hexagonal In₆IrGe₂ (space group P6̄2m) was studied in r2SCAN meta-GGA, where its reflectivity for light of wavelength 450 nm equals 70 %, its reflectivity for light of wavelength 550 nm equals 70 %, its reflectivity for light of wavelength 633 nm equals 70 % and its reflectivity for light of wavelength 650 nm equals 70 %.
tetragonal PtPd₆Rh (space group P4/mmm) was studied in r2SCAN meta-GGA, where its reflectivity for light of wavelength 450 nm equals 69 %, its reflectivity for light of wavelength 550 nm equals 73 %, its reflectivity for light of wavelength 633 nm equals 75 % and its reflectivity for light of wavelength 650 nm equals 75 %.
rhombohedral Zn₁₅Rh₂Sc₂ (space group R3̄m) was studied in r2SCAN meta-GGA, where its reflectivity for light of wavelength 450 nm equals 51 %, its reflectivity for light of wavelength 550 nm equals 58 %, its reflectivity for light of wavelength 633 nm equals 64 % and its reflectivity for light of wavelength 650 nm equals 65 %.
Within r2SCAN meta-GGA, orthorhombic Cu₄Hf₂ScGe₄ (space group Immm) is found to have a reflectivity for light of wavelength 450 nm of 50 %, a reflectivity for light of wavelength 550 nm of 50 %, a reflectivity for light of wavelength 633 nm of 49 % and a reflectivity for light of wavelength 650 nm of 48 %.
Within r2SCAN meta-GGA, Hf3Pd12Ag (space group P4/mmm) is found to have a reflectivity for light of wavelength 450 nm of 63 %, a reflectivity for light of wavelength 550 nm of 61 %, a reflectivity for light of wavelength 633 nm of 55 % and a reflectivity for light of wavelength 650 nm of 54 %.
Within r2SCAN meta-GGA, monoclinic Ag₆F₅ (space group C2/m) is found to have a reflectivity for light of wavelength 450 nm of 12 %, a reflectivity for light of wavelength 550 nm of 18 %, a reflectivity for light of wavelength 633 nm of 24 % and a reflectivity for light of wavelength 650 nm of 25 %.
Within r2SCAN meta-GGA, monoclinic InZn₈Au₂ (space group C2/m) is found to have a reflectivity for light of wavelength 450 nm of 79 %, a reflectivity for light of wavelength 550 nm of 77 %, a reflectivity for light of wavelength 633 nm of 77 % and a reflectivity for light of wavelength 650 nm of 77 %.
PtAu2Al6 (space group Immm) was studied in r2SCAN meta-GGA, where its reflectivity for light of wavelength 450 nm equals 14 %, its reflectivity for light of wavelength 550 nm equals 78 %, its reflectivity for light of wavelength 633 nm equals 88 % and its reflectivity for light of wavelength 650 nm equals 89 %.
monoclinic AuPd₂Sc₂ (space group C2/c) was studied in r2SCAN meta-GGA, where its reflectivity for light of wavelength 450 nm equals 41 %, its reflectivity for light of wavelength 550 nm equals 47 %, its reflectivity for light of wavelength 633 nm equals 49 % and its reflectivity for light of wavelength 650 nm equals 50 %.
orthorhombic SrBaGe₃ (space group Cmcm) was studied in r2SCAN meta-GGA, where its reflectivity for light of wavelength 450 nm equals 39 %, its reflectivity for light of wavelength 550 nm equals 37 %, its reflectivity for light of wavelength 633 nm equals 43 % and its reflectivity for light of wavelength 650 nm equals 44 %.
Within r2SCAN meta-GGA, La2Pd5Ga4 (space group Fmmm) is found to have a reflectivity for light of wavelength 450 nm of 42 %, a reflectivity for light of wavelength 550 nm of 52 %, a reflectivity for light of wavelength 633 nm of 56 % and a reflectivity for light of wavelength 650 nm of 57 %.
Within r2SCAN meta-GGA, tetragonal Ga₃NiSr₂Ge₄ (space group P4̄m2) is found to have a reflectivity for light of wavelength 450 nm of 47 %, a reflectivity for light of wavelength 550 nm of 51 %, a reflectivity for light of wavelength 633 nm of 57 % and a reflectivity for light of wavelength 650 nm of 59 %.
tetragonal U₂SbO₂ (space group I4/mmm) was studied in r2SCAN meta-GGA, where its reflectivity for light of wavelength 450 nm equals 31 %, its reflectivity for light of wavelength 550 nm equals 32 %, its reflectivity for light of wavelength 633 nm equals 35 % and its reflectivity for light of wavelength 650 nm equals 36 %.
Within r2SCAN meta-GGA, orthorhombic Ga₄CuIrY₂ (space group Amm2) is found to have a reflectivity for light of wavelength 450 nm of 46 %, a reflectivity for light of wavelength 550 nm of 52 %, a reflectivity for light of wavelength 633 nm of 53 % and a reflectivity for light of wavelength 650 nm of 54 %.
Within r2SCAN meta-GGA, cubic Mn₄NbMg (space group F4̄3m) is found to have a reflectivity for light of wavelength 450 nm of 58 %, a reflectivity for light of wavelength 550 nm of 61 %, a reflectivity for light of wavelength 633 nm of 64 % and a reflectivity for light of wavelength 650 nm of 64 %.
rhombohedral Sn₄Rh₂Mg (space group R3̄m) was studied in r2SCAN meta-GGA, where its reflectivity for light of wavelength 450 nm equals 49 %, its reflectivity for light of wavelength 550 nm equals 45 %, its reflectivity for light of wavelength 633 nm equals 56 % and its reflectivity for light of wavelength 650 nm equals 58 %.